Ac2Cs2Se6Zr [C2/m, No. 12], interstitial hydrogen atom (H_i), in the growth environment that most promotes this defect by r2SCAN+rVV10 with HSE06 band edges -> formation energy in the +1 charge state with the Fermi level at the valence band maximum 0.07 eV, formation energy in the -1 charge state with the Fermi level at the valence band maximum 3.39 eV
orpiment (As2S3) [P21/c, No. 14], substitutional oxygen impurity at the sulfur site (O_S), 4e site at (0.39, 0.62, 0.9), most favorable growth conditions for the defect by r2SCAN+rVV10 with HSE06 band edges (remark: further charges may be stable) -> formation energy in the +2 charge state with the Fermi level at the valence band maximum 1.04 eV, formation energy in the 0 charge state with the Fermi level at the valence band maximum 0.23 eV
O3PbTi [C2/c, No. 15], interstitial hydrogen atom (H_i), in the growth environment that most promotes this defect by r2SCAN with HSE06 band edges -> formation energy in the -1 charge state with the Fermi level at the valence band maximum 4.23 eV
CdMgTe2 [Pmc21, No. 26], interstitial tellurium (Te_i), in the growth environment that most promotes this defect by r2SCAN+rVV10 with HSE06 band edges (remark: further charges may be stable) -> formation energy in the +4 charge state with the Fermi level at the valence band maximum 1.88 eV, formation energy in the +3 charge state with the Fermi level at the valence band maximum 1.31 eV, formation energy in the +2 charge state with the Fermi level at the valence band maximum 0.90 eV, formation energy in the +1 charge state with the Fermi level at the valence band maximum 1.07 eV, formation energy in the 0 charge state with the Fermi level at the valence band maximum 1.55 eV, formation energy in the -1 charge state with the Fermi level at the valence band maximum 3.88 eV